We ran r2SCAN+rVV10 on SrB2Br8 [C2/c] and found that its cell volume V is 1295 Å³ and its number of atoms in the cell is 44.
When Mg2ZrCrC2N2 [No. 194] is calculated with r²SCAN, the cell volume V is 172.5 Å³, the number of formula units Z is 2 and the volume per atom is 10.78 Å³.
When SrAgNiF6 [No. 14] is calculated with r2SCAN+U, the cell volume V is 495.7 Å³ and the number of formula units Z is 4.
When FeAl(BO3)2 [No. 148] is calculated with r2SCAN+U, the cell volume V (hexagonal axes) is 254.1 Å³ and the number of formula units Z is 3.